Simulation summary

With PBEsol, we obtain for a dilute Sr solute in Hf2NbC2 in C2/c a heat of solution of strontium on the hafnium sublattice of 3.61 eV, an enthalpy of solution of Sr substituting for Hf at the solubility limit of 3.61 eV and a volume change per Sr atom substituting for Hf of 8.1 Å3.